Calculated properties

1. TiWSi (#129), in the TiVSi lattice: r2SCAN lowest optical phonon at the zone centre (negative if imaginary) 162.3 cm⁻¹
2. Nb3B4 (#71), (100)-plane biaxial strain: +2%, cell clamped out of plane: r2SCAN calculated band gap 0.0 eV [experiment: unstrained Nb3B4 (Immm): band gap = 0 eV (metallic, no gap)]
3. NpSe2BrCl (P-1): r2SCAN+rVV10 quadrupole coupling size (Cl) 7.62 MHz, highest NQR line (Cl) 4.37 MHz
4. CoMn2Te4 (C2/m): r2SCAN quadrupole coupling size (Mn) 4.35 MHz, highest NQR line (Mn) 1.27 MHz
5. SrV2O5 (#59): r2SCAN+U shifted to the HSE06 gap onset of direct absorption at 1 per μm 3.36 eV, calculated onset above band gap 0.07 eV, onset of direct absorption at 10 per μm 3.84 eV, direct absorption at 589 nm 0.00 per μm, efficiency of an ideal solar cell 0.5 μm thick by direct absorption 1.9 %
6. NbAuAl (#107): r2SCAN electrons per atom (filled shells, Nb 4d) 4.4, band centre from the Fermi level (filled shells, Nb 4d) -2.36 eV, electrons per atom (filled shells, Au 5d) 9.6, band centre from the Fermi level (filled shells, Au 5d) -5.84 eV, electrons per atom (filled shells, Al 3p) 2.3, band centre from the Fermi level (filled shells, Al 3p) -4.32 eV
7. Ba6BiP3 (#11), p-type conduction: HSE06 + spin-orbit coupling Seebeck coefficient at 600 K (doping 1e+18 per cm³) 576 μV/K, Seebeck coefficient at 600 K (doping 1e+19 per cm³) 381 μV/K, Seebeck coefficient at 600 K (doping 1e+20 per cm³) 191 μV/K, Seebeck coefficient at 600 K (doping 1e+21 per cm³) 16 μV/K
8. ZnTiSb2O6 (Pm): r2SCAN volume 14 Å³ per atom
9. Ca3VN3 (Cmcm), P on N's site, site 8g at 0.19 0.62 0.25: r2SCAN with HSE06 band edges unpaired electrons (charge +1) 1, unpaired electrons (charge 0) 0.00, unpaired electrons (charge -1) 1
10. Nb2Ru (#123): optB86b-vdW density of states within about 0.2 eV of the Fermi level 0.911 states/eV per atom
11. Ta3N5 (Cmcm), Fe on Ta's site, site 8f at 0 0.13 0.56: HSE06 transition level above valence band (-2/-3) 2.11 eV, transition level below conduction band (-2/-3) 0.12 eV
12. InSe2 (#12), CB electrons: HSE06 + spin-orbit coupling highest power factor over relaxation time (with a coefficient of at least 100 microvolt per K, 300 K) 2.0 ×10¹⁰ W/(m K² s), highest power factor over relaxation time (with a coefficient of at least 100 microvolt per K, 600 K) 28 ×10¹⁰ W/(m K² s)